DFT results

Task: estimate the r²SCAN with HSE06 band edges result for Mg on Tb's site in Rb2TbYO4 [P-3m1].
Answer: full width at half maximum of the emission band at room temperature for electron capture at charge 0 0.66 eV

Task: estimate the r²SCAN with HSE06 band edges result for a Sr vacancy (V_Sr) in cubic Sr6SnO8 [No. 225].
Answer: full width at half maximum of the emission band at room temperature for electron capture at charge -1 0.61 eV

Task: estimate the r²SCAN with HSE06 band edges result for P-site O (O_P) in monoclinic Ca3Al2P4 [No. 15] (8f lattice site located at 0.16, 0.09, 0.94) (remark: further charges may be stable).
Answer: PL FWHM (300 K, hole capture, initial charge -1) 0.45 eV

Task: estimate the r²SCAN+rVV10 with HSE06 band edges result for a Se antisite on the Si site (Se_Si) in monoclinic GeSiSe3 [No. 12] (remark: further charges may be stable).
Answer: full width at half maximum of the emission band at room temperature for electron capture at charge -1 0.34 eV

Task: estimate the r²SCAN with HSE06 band edges result for a Se vacancy (V_Se) in tetragonal BaCuSeF [No. 129].
Answer: full width at half maximum of the emission band at room temperature for electron capture at charge +2 0.39 eV

Task: estimate the r²SCAN with HSE06 band edges result for O-site N (N_O) in tetragonal Ba2CaWO6 [No. 87] (on the 4e position, fractional coordinates 0, 0, 0.27).
Answer: full width at half maximum of the emission band at room temperature for electron capture at charge 0 0.74 eV

Q: What does r²SCAN with HSE06 band edges give for an O vacancy (V_O) in tetragonal BaPr2Sc2O7 [No. 136] (crystallographic position 8j, x/a = 0.31, y/b = 0.31, z/c = 0.29) (remark: further charges may be stable)?
A: The PL FWHM (300 K, hole capture, initial charge +1) is 0.56 eV.

Task: estimate the r²SCAN with HSE06 band edges result for Hf-site Al (Al_Hf) in rhombohedral Sr6CaHf(BO3)6 [No. 148] (remark: further charges may be stable).
Answer: full width at half maximum of the emission band at room temperature for electron capture at charge 0 0.83 eV

Task: estimate the r²SCAN with HSE06 band edges result for Sc-site Mn (Mn_Sc) in rhombohedral CaSc2TiO6 [No. 146] (crystallographic site 3a located at 0, 0, 0.22) (remark: further charges may be stable).
Answer: PL FWHM (300 K, hole capture, initial charge 0) 0.71 eV

Task: estimate the r²SCAN with HSE06 band edges result for Mg on Al's site in LaAlO3 [Cmcm] (site 4c at 0 0.41 0.25) (remark: further charges may be stable).
Answer: full width at half maximum of the emission band at room temperature for electron capture at charge 0 0.66 eV

Q: What does r²SCAN with HSE06 band edges give for vanadium-site Si (Si_V) in tetragonal Ta9VO25 [No. 82] (remark: further charges may be stable)?
A: The full width at half maximum of the emission band at room temperature for electron capture at charge 0 is 0.76 eV.

Q: What does r²SCAN with HSE06 band edges give for an As vacancy (V_As) in cubic Al8SbAs7 [No. 216] (Wyckoff site 24g, x = 0.5, y = 0.25, z = 0.25)?
A: The PL FWHM (300 K, hole capture, initial charge 0) is 0.34 eV.

Q: What does DD-RSH-CAM give for interstitial Li (Li_i) in α-MoO3 [No. 62] (remark: further charges may be stable)?
A: The PL FWHM (300 K, hole capture, initial charge 0) is 0.71 eV.

Q: What does r²SCAN with HSE06 band edges give for Al-site Mo (Mo_Al) in YAG (Y3Al5O12) [No. 230] (crystallographic site 16a located at 0, 0, 0) (remark: further charges may be stable)?
A: The full width at half maximum of the emission band at room temperature for electron capture at charge +2 is 0.71 eV.

Q: What does r²SCAN+rVV10 with HSE06 band edges give for Cr on Mg's site in Er2MgSe4 [Fd-3m]?
A: The full width at half maximum of the emission band at room temperature for electron capture at charge +1 is 0.35 eV.

Task: estimate the r²SCAN with HSE06 band edges result for an O vacancy (V_O) in tetragonal Cd3SiO5 [No. 129] (Wyckoff 2c, x = 0.25, y = 0.25, z = 0.89) (remark: further charges may be stable).
Answer: PL FWHM (300 K, hole capture, initial charge +1) 0.57 eV